{"formula": "Nb6O", "sg": "C2/m, monoclinic", "case": "C-on-O substitution, 1 in 4", "xc": "HSE", "substitution energy [eV]": 2.97}
{"formula": "CdC4N2H4Cl2", "sg": "C2/m, monoclinic", "case": "Br-on-Cl substitution, 1 in 4", "xc": "PBEsol+D3", "remark": "doubtful: it includes the strain energy of another functional's geometry", "substitution energy [eV]": 0.26}